(100) ZrTi5N4 surface (C2/m, no. 12)
functional: r²SCAN
ΔE_ads of undissociated H2O at the r²SCAN level: -0.86 eV